DFT results

Within r2SCAN+U, SrLa3Cr4O12 [Cm, No. 8] is found to have a states at the Fermi level per eV per atom of its element (Sr 4d) of 0.029, a states at the Fermi level per eV per atom of its element (La 5d) of 0.045, a states at the Fermi level per eV per atom of its element (La 4f) of 0.009, a states at the Fermi level per eV per atom of its element (Cr 3d) of 0.64 and a states at the Fermi level per eV per atom of its element (O 2p) of 0.12. Ni5SiB [P4/mmm, No. 123] was studied in DFT (r2SCAN), where its states at the Fermi level per eV per atom of its element (Ni 3d) equals 0.82, its states at the Fermi level per eV per atom of its element (Si 3p) equals 0.13 and its states at the Fermi level per eV per atom of its element (B 2p) equals 0.22. Within DFT (r2SCAN), Mg2Pd3Al [Cmmm, No. 65] is found to have a states at the Fermi level per eV per atom of its element (Pd 4d) of 0.23 and a states at the Fermi level per eV per atom of its element (Al 3p) of 0.49. Zr4CuAl [P4/mcc, No. 124] was studied in DFT (r2SCAN), where its states at the Fermi level per eV per atom of its element (Zr 4d) equals 1.45, its states at the Fermi level per eV per atom of its element (Cu 3d) equals 0.17 and its states at the Fermi level per eV per atom of its element (Al 3p) equals 0.44.